- Pd$_{12}$Au$_{6}$Sn (space group R$\bar{3}$, #148): DFT-r2SCAN energy above hull (E$_{hull}$) 3 meV per atom, cohesive energy per atom 4.03 eV per atom, total density of states (TDOS) at E$_{F}$ 0.57 per eV per atom, band value of the electronic specific heat coefficient 25.5 mJ/(mol K²), density 14.15 g/cm^3, formation enthalpy with spin-orbit coupling -0.192 eV per atom
- La$_{4}$PtTe$_{3}$ (space group Cmmm, #65): r2SCAN+rVV10 energy above hull (E$_{hull}$) 29 meV per atom, cohesive energy per atom 5.48 eV per atom, total density of states (TDOS) at E$_{F}$ 0.65 per eV per atom, band value of the electronic specific heat coefficient 12.32 mJ/(mol K²), density 7.23 g/cm^3, formation enthalpy with spin-orbit coupling -1.653 eV per atom
- CaInAs (space group P4/nmm, #129): r2SCAN+rVV10 energy above hull (E$_{hull}$) 57 meV per atom, cohesive energy per atom 3.52 eV per atom, total density of states (TDOS) at E$_{F}$ 0.28 per eV per atom, band value of the electronic specific heat coefficient 1.98 mJ/(mol K²), density 4.75 g/cm^3
- Sr$_{2}$LaPd$_{4}$Sn$_{3}$ (space group P$\bar{4}$m2, #115): DFT-r2SCAN energy above hull (E$_{hull}$) 55 meV per atom, cohesive energy per atom 4.16 eV per atom, total density of states (TDOS) at E$_{F}$ 0.49 per eV per atom, band value of the electronic specific heat coefficient 11.5 mJ/(mol K²), density 7.31 g/cm^3, formation enthalpy with spin-orbit coupling -0.786 eV per atom
- CrV3Se6 (space group P-1): DFT-r2SCAN energy above hull (E$_{hull}$) 53 meV per atom, cohesive energy per atom 4.18 eV per atom, total density of states (TDOS) at E$_{F}$ 0.24 per eV per atom, band value of the electronic specific heat coefficient 5.7 mJ/(mol K²), density 5.51 g/cm^3
- Sc$_{5}$CN$_{4}$ (space group I4/m, #87): DFT-r2SCAN energy above hull (E$_{hull}$) 100 meV per atom, cohesive energy per atom 6.45 eV per atom, total density of states (TDOS) at E$_{F}$ 0.28 per eV per atom, band value of the electronic specific heat coefficient 6.6 mJ/(mol K²), density 4.17 g/cm^3
- Ra$_{2}$AcIrO$_{6}$ (space group C2/m, #12): DFT-r2SCAN energy above hull (E$_{hull}$) 0.0 meV per atom, cohesive energy per atom 5.49 eV per atom, total density of states (TDOS) at E$_{F}$ 0.36 per eV per atom, band value of the electronic specific heat coefficient 8.4 mJ/(mol K²), density 9.52 g/cm^3, formation enthalpy with spin-orbit coupling -2.443 eV per atom
- La$_{2}$Pt$_{4}$P$_{3}$ (space group I$\bar{4}$m2, #119): DFT-r2SCAN energy above hull (E$_{hull}$) 0.0 meV per atom, cohesive energy per atom 5.80 eV per atom, total density of states (TDOS) at E$_{F}$ 0.26 per eV per atom, band value of the electronic specific heat coefficient 5.58 mJ/(mol K²), density 11.24 g/cm^3, formation enthalpy with spin-orbit coupling -1.243 eV per atom
- TlCuZrTeS$_{2}$ (space group Cmcm, #63): r2SCAN+rVV10 energy above hull (E$_{hull}$) 48 meV per atom, cohesive energy per atom 4.49 eV per atom, total density of states (TDOS) at E$_{F}$ 0.07 per eV per atom, band value of the electronic specific heat coefficient 1.02 mJ/(mol K²), density 6.14 g/cm^3, formation enthalpy with spin-orbit coupling -0.941 eV per atom
- Ta8Mn (space group I4/mmm): DFT-r2SCAN energy above hull (E$_{hull}$) 62 meV per atom, cohesive energy per atom 7.41 eV per atom, total density of states (TDOS) at E$_{F}$ 1.10 per eV per atom, band value of the electronic specific heat coefficient 23.22 mJ/(mol K²), density 15.85 g/cm^3, formation enthalpy with spin-orbit coupling 0.022 eV per atom
- CaScPd (space group P4/nmm, #129): DFT-r2SCAN energy above hull (E$_{hull}$) 40 meV per atom, cohesive energy per atom 3.98 eV per atom, total density of states (TDOS) at E$_{F}$ 0.99 per eV per atom, band value of the electronic specific heat coefficient 6.99 mJ/(mol K²), density 4.22 g/cm^3
- MnIrGa (space group P$\bar{6}$2m, #189): DFT-r2SCAN energy above hull (E$_{hull}$) 0.0 meV per atom, cohesive energy per atom 4.90 eV per atom, total density of states (TDOS) at E$_{F}$ 0.40 per eV per atom, band value of the electronic specific heat coefficient 2.82 mJ/(mol K²), density 12.08 g/cm^3, formation enthalpy with spin-orbit coupling -0.493 eV per atom
- La$_{3}$Y$_{2}$Mg$_{3}$ (space group Immm, #71): DFT-r2SCAN energy above hull (E$_{hull}$) 24 meV per atom, cohesive energy per atom 3.22 eV per atom, total density of states (TDOS) at E$_{F}$ 1.19 per eV per atom, band value of the electronic specific heat coefficient 22.40 mJ/(mol K²), density 4.34 g/cm^3
- HfNb$_{3}$ (space group Immm, #71): DFT-r2SCAN energy above hull (E$_{hull}$) 45 meV per atom, cohesive energy per atom 6.37 eV per atom, total density of states (TDOS) at E$_{F}$ 1.42 per eV per atom, band value of the electronic specific heat coefficient 13.36 mJ/(mol K²), density 10.01 g/cm^3, formation enthalpy with spin-orbit coupling 0.042 eV per atom
- Mg$_{2}$FeRuGe$_{2}$ (space group Ibam, #72): DFT-r2SCAN energy above hull (E$_{hull}$) 45 meV per atom, cohesive energy per atom 3.94 eV per atom, total density of states (TDOS) at E$_{F}$ 0.23 per eV per atom, band value of the electronic specific heat coefficient 3.18 mJ/(mol K²), density 5.82 g/cm^3
- Ba$_{2}$Gd$_{2}$Co$_{4}$O$_{11}$ (space group P2/m, #10): r2SCAN+U energy above hull (E$_{hull}$) 54 meV per atom, total density of states (TDOS) at E$_{F}$ 0.10 per eV per atom, band value of the electronic specific heat coefficient 4.8 mJ/(mol K²), density 7.14 g/cm^3